{"compound": "Cu2SnTe3", "space_group": "Imm2", "method": "DFT-PBEsol", "unit cell volume (12 atoms) [Å³]": 335.5, "volume per atom [Å³]": 27.96}
{"compound": "rhombohedral CdAl4P4Se", "space_group": "R3m, No. 160", "method": "DFT-r2SCAN", "unit cell volume (hexagonal axes, 30 atoms) [Å³]": 654.9}
{"compound": "tetragonal HfTiSi", "space_group": "I4/mmm, No. 139", "method": "PET-OMat-S (machine-learned potential)", "unit-cell volume [Å³]": 206.6, "number of formula units Z": 4}
{"compound": "YCu3P2", "space_group": "P-3m1", "method": "DFT-PBEsol", "cell volume V [Å³]": 86.59, "number of formula units Z": 1, "volume per atom [Å³]": 14.43}
{"compound": "trigonal Hg2PCl", "space_group": "P3m1, No. 156", "method": "DFT (LDA)", "unit cell volume [Å³]": 106.9, "number of formula units Z": 1, "volume per atom [Å³]": 26.73}
{"compound": "Hf3ZrTi2N6", "space_group": "P4/mmm", "method": "DFT-HSE06", "cell volume V (12 atoms) [Å³]": 131.7}
{"compound": "olivine-type Mg2SiSe4", "method": "r²SCANh", "volume of the conventional unit cell [Å³]": 653.2, "number of formula units Z": 4}
{"compound": "W2Co", "space_group": "Cmmm", "method": "DFT-PBEsol", "cell volume [Å³]": 166.0, "number of formula units Z": 4, "volume per atom [Å³]": 13.83}
{"compound": "Ce2O2Cl5", "space_group": "Cmmm", "method": "DFT-PBEsol", "unit-cell volume (18 atoms) [Å³]": 469.9}
{"compound": "V(SO4)(OH)", "space_group": "C2/c", "method": "DFT-PBE", "unit cell volume [Å³]": 361.6, "number of formula units Z": 4}
{"compound": "monoclinic ordered Sc0.5In0.5N", "space_group": "C2/m, No. 12", "method": "DFT-PBEsol", "conventional cell volume (16 atoms) [Å³]": 190.0}
{"compound": "hexagonal GeTe", "space_group": "P63/mmc, No. 194", "method": "PET-MAD-S 1.6 (machine-learned potential)", "conventional cell volume [Å³]": 108.0, "number of formula units Z": 2}
{"compound": "tetragonal LaSc3Co4Ge2Si2", "space_group": "I4mm, No. 107", "method": "r²SCAN+rVV10", "volume of the conventional unit cell [Å³]": 401.9, "number of formula units Z": 2}
{"compound": "orthorhombic MoSbAs", "space_group": "Cmc21, No. 36", "method": "DFT-PBEsol", "unit-cell volume (12 atoms) [Å³]": 227.5, "volume per atom [Å³]": 18.96}
{"compound": "Ti3Mn8In", "space_group": "Cm", "method": "DFT-r2SCAN", "volume of the unit cell (24 atoms) [Å³]": 356.2, "volume per atom [Å³]": 14.84}
{"compound": "Si3C", "space_group": "R3m", "method": "DFT-PBEsol", "unit cell volume (hexagonal axes) [Å³]": 170.5, "number of formula units Z": 3}
{"compound": "HfWC", "space_group": "P3m1", "method": "PET-OMAD-S (machine-learned potential)", "volume of the unit cell [Å³]": 41.26, "number of atoms in the cell": 3}
{"compound": "LaTa3O9", "space_group": "Pnma", "method": "DFT-r2SCAN", "volume of the unit cell (Z = 4) [Å³]": 634.4}
{"compound": "tetragonal Cr2CoGa", "space_group": "P4/mmm, No. 123", "method": "DFT-r2SCAN", "unit cell volume [Å³]": 100.7, "number of atoms in the cell": 8}
{"compound": "rhombohedral YZnAsS", "space_group": "R-3m, No. 166", "method": "HSE06+D3(BJ)", "volume of the unit cell (hexagonal axes) [Å³]": 502.7, "number of formula units Z": 6}
{"compound": "orthorhombic YRuPd", "space_group": "Imma, No. 74", "method": "DFT-PBEsol", "volume of the unit cell [Å³]": 211.8, "number of formula units Z": 4}
{"compound": "hexagonal LiAl7", "space_group": "P-6m2, No. 187", "method": "DFT-PBEsol", "conventional cell volume (Z = 1) [Å³]": 130.2, "volume per atom [Å³]": 16.28}
{"compound": "tetragonal ZrGeO4", "space_group": "I-4m2, No. 119", "method": "DFT-PBE", "unit cell volume [Å³]": 153.0, "number of atoms in the cell": 12}
{"compound": "trigonal InGa7Te3Se5", "space_group": "P3m1, No. 156", "method": "r²SCAN+D3(BJ)", "cell volume V [Å³]": 435.8, "number of formula units Z": 1}
{"compound": "orthorhombic CrGe2", "space_group": "Fmmm, No. 69", "method": "DFT-r2SCAN", "cell volume V [Å³]": 163.3, "number of atoms in the cell": 12, "volume per atom [Å³]": 13.61}
{"compound": "rhombohedral LaLuCu2O6", "space_group": "R32, No. 155", "method": "BEEF-vdW", "cell volume (hexagonal axes) [Å³]": 347.2, "number of formula units Z": 3}
{"compound": "O3-NaTiO2", "space_group": "R-3m", "method": "DFT-PBE", "unit cell volume (hexagonal axes) [Å³]": 129.1, "number of atoms in the cell": 12, "volume per atom [Å³]": 10.76}
{"compound": "monoclinic Pb2ScUS6", "space_group": "P21/c, No. 14", "method": "DFT-r2SCAN", "unit-cell volume [Å³]": 486.2, "number of formula units Z": 2}
{"compound": "Zr4VGe3", "space_group": "I4/mcm", "method": "DFT-PBEsol", "cell volume [Å³]": 568.4, "number of formula units Z": 4, "volume per atom [Å³]": 17.76}
{"compound": "TaNbO5", "space_group": "Pmm2", "method": "DFT-PBE", "volume of the conventional unit cell [Å³]": 177.7, "number of atoms in the cell": 14}
{"compound": "hexagonal GdIr", "space_group": "P63/mmc, No. 194", "method": "DFT-r2SCAN", "conventional cell volume [Å³]": 92.81, "number of formula units Z": 2}
{"compound": "cubic WPtSi", "space_group": "F-43m, No. 216", "method": "DFT-PBEsol", "volume of the conventional unit cell (12 atoms) [Å³]": 203.1}